Sc3Mn2Si3 [Cmcm] by r²SCAN + spin-orbit coupling -> magnetic anisotropy energy density 0.14 MJ/m³, magnetocrystalline anisotropy (MCA) 0.059 meV per magnetic atom